Calculated properties

[DFT (r2SCAN)] LaPd2P2 (P4/nmm): average atomic basin volume of lanthanum from Bader analysis = 20.5 Å3, average atomic basin volume of palladium from Bader analysis = 17.4 Å3, average atomic basin volume of phosphorus from Bader analysis = 17.5 Å3
[r²SCAN+rVV10] NiCoSe2 (P-4m2): average atomic basin volume of nickel from Bader analysis = 12.2 Å3, average atomic basin volume of cobalt from Bader analysis = 11.6 Å3, average atomic basin volume of selenium from Bader analysis = 24.8 Å3
[r²SCAN+U] CsK2Cu2F7 (I4/mmm, No. 139): average atomic basin volume of cesium from Bader analysis = 26.9 Å3, average atomic basin volume of potassium from Bader analysis = 19.3 Å3, average atomic basin volume of copper from Bader analysis = 8.9 Å3, average atomic basin volume of fluorine from Bader analysis = 14.0 Å3
[r²SCAN+U] AgCoF4 (P-1, No. 2): average atomic basin volume of silver from Bader analysis = 18.6 Å3, average atomic basin volume of cobalt from Bader analysis = 7.7 Å3, average atomic basin volume of fluorine from Bader analysis = 13.5 Å3